DFT results

ZrSi2 (space group P6422) / r2SCAN / cell volume (9 atoms): 149.6 Å³
PbSn5Te6 (space group C2/m) / HSE06 / volume of the conventional unit cell (24 atoms): 781.0 Å³
W3MoO12 (space group Pmm2) / MACE-MPA-0 (machine-learned potential) / conventional cell volume (16 atoms): 232.1 Å³ / volume per atom: 14.50 Å³
InGa2As3 (space group Imm2) / PET-MAD-S 1.6 (machine-learned potential) / unit-cell volume (12 atoms): 295.3 Å³ / volume per atom: 24.60 Å³